Calculated properties

## Ni$_{12}$Zr$_{2}$P$_{7}$ (P$\bar{6}$)
r²SCAN results
mean Bader basin volume (Zr): 13.0 Å³
mean Bader basin volume (Ni): 10.3 Å³
mean Bader basin volume (P): 14.0 Å³